[r2SCAN with spin–orbit coupling] tetragonal Hf2La2O5S2 (I4/mmm), p-type transport: highest power factor over relaxation time (300 K) = 6.0 ×10¹⁰ W/(m K² s), highest power factor over relaxation time (600 K) = 21 ×10¹⁰ W/(m K² s), highest power factor over relaxation time (900 K) = 42 ×10¹⁰ W/(m K² s)
[HSE06 with spin–orbit coupling] trigonal strontium magnesium zinc fluoride (SrMgZnF6) (P-31c), p-type transport (remark: The holes are so heavy that they may hop rather than move in bands, which the calculation assumes): highest power factor over relaxation time (300 K) = 8.2 ×10¹⁰ W/(m K² s), highest power factor over relaxation time (600 K) = 7.9 ×10¹⁰ W/(m K² s), highest power factor over relaxation time (900 K) = 6.8 ×10¹⁰ W/(m K² s)
[HSE06 with spin–orbit coupling] orthorhombic potassium lithium arsenide (KLi2As) (Pmmn), mobile electrons: highest power factor over relaxation time (300 K) = 2.1 ×10¹⁰ W/(m K² s), highest power factor over relaxation time (600 K) = 5.9 ×10¹⁰ W/(m K² s), highest power factor over relaxation time (900 K) = 11 ×10¹⁰ W/(m K² s)
[r2SCAN with spin–orbit coupling] BaPt2P3 (P21/c), holes (remark: The undoped crystal's own electrons and holes change the coefficient by 10 μV/K or more up to 10¹⁸ per cm³ at 300 K, up to 10²⁰ at 600 K and up to 10²⁰ at 900 K, and the second set's often at heavier doping and lower temperature too. Those values hang on the gap, and on giving electrons and holes the same relaxation time. r2SCAN usually makes a gap too narrow. HSE06 gives these bands a gap of 0.46 eV): highest power factor over relaxation time (with a coefficient of at least 100 microvolt per K, 300 K) = 9.5 ×10¹⁰ W/(m K² s)
[r2SCAN with spin–orbit coupling] orthorhombic Ge2Mg6Si (Immm), p-type transport (remark: The undoped crystal's own electrons and holes change the coefficient by 10 μV/K or more up to 10¹⁹ per cm³ at 600 K and up to 10²⁰ at 900 K, and the second set's often at heavier doping and lower temperature too. Those values, of which some even have their sign reversed, hang on the gap, and on giving electrons and holes the same relaxation time. r2SCAN usually makes a gap too narrow. HSE06 gives these bands a gap of 0.47 eV): highest power factor over relaxation time (300 K) = 17 ×10¹⁰ W/(m K² s), highest power factor over relaxation time (600 K) = 50 ×10¹⁰ W/(m K² s), highest power factor over relaxation time (900 K) = 89 ×10¹⁰ W/(m K² s)
[r2SCAN with spin–orbit coupling] rhombohedral B6O18Pb8Zn (R-3), p-type transport: highest power factor over relaxation time (300 K) = 7.0 ×10¹⁰ W/(m K² s), highest power factor over relaxation time (600 K) = 9.7 ×10¹⁰ W/(m K² s), highest power factor over relaxation time (900 K) = 10 ×10¹⁰ W/(m K² s)
[r2SCAN with spin–orbit coupling] Rh2S3 (Pbcn), holes (remark: The undoped crystal's own electrons and holes change the coefficient by 10 μV/K or more up to 10¹⁹ per cm³ at 600 K and up to 10²⁰ at 900 K, and the second set's often at heavier doping and lower temperature too. Those values hang on the gap, and on giving electrons and holes the same relaxation time. r2SCAN usually makes a gap too narrow): highest power factor over relaxation time (300 K) = 9.6 ×10¹⁰ W/(m K² s), highest power factor over relaxation time (600 K) = 28 ×10¹⁰ W/(m K² s), highest power factor over relaxation time (900 K) = 44 ×10¹⁰ W/(m K² s)
[r2SCAN with spin–orbit coupling] LiNbO3-type O3TiZn (R3c), p-type transport: highest power factor over relaxation time (300 K) = 15 ×10¹⁰ W/(m K² s), highest power factor over relaxation time (600 K) = 38 ×10¹⁰ W/(m K² s), highest power factor over relaxation time (900 K) = 51 ×10¹⁰ W/(m K² s)
[HSE] TmBi (Fm-3m), electrons: highest power factor over relaxation time (300 K) = 1.1 ×10¹⁰ W/(m K² s), highest power factor over relaxation time (600 K) = 4.4 ×10¹⁰ W/(m K² s), highest power factor over relaxation time (900 K) = 9.7 ×10¹⁰ W/(m K² s)
[HSE06 with spin–orbit coupling] tetragonal magnesium zinc nitride (Mg2ZnN2) (I4/mmm), p-type transport: highest power factor over relaxation time (300 K) = 37 ×10¹⁰ W/(m K² s), highest power factor over relaxation time (600 K) = 88 ×10¹⁰ W/(m K² s), highest power factor over relaxation time (900 K) = 130 ×10¹⁰ W/(m K² s)
[r2SCAN with spin–orbit coupling] monoclinic lead selenide (PbSe3) (P21/m), mobile electrons (remark: The undoped crystal's own electrons and holes change the coefficient by 10 μV/K or more up to 10¹⁸ per cm³ at 300 K, up to 10¹⁹ at 600 K and up to 10²⁰ at 900 K, and the second set's often at heavier doping and lower temperature too. Those values, of which some even have their sign reversed, hang on the gap, and on giving electrons and holes the same relaxation time. r2SCAN usually makes a gap too narrow. HSE06 gives these bands a gap of 0.39 eV): highest power factor over relaxation time (with a coefficient of at least 100 microvolt per K, 300 K) = 5.3 ×10¹⁰ W/(m K² s), highest power factor over relaxation time (with a coefficient of at least 100 microvolt per K, 600 K) = 20 ×10¹⁰ W/(m K² s)
[HSE06 with spin–orbit coupling] Ca2Nb2O7 (P21), holes (remark: The holes are so heavy that they may hop rather than move in bands, which the calculation assumes): highest power factor over relaxation time (300 K) = 5.2 ×10¹⁰ W/(m K² s)